r²SCAN predicts that SrZrN2 (R-3m) has a volume of the conventional unit cell (hexagonal axes) of 174.8 Å³ and a number of formula units Z of 3.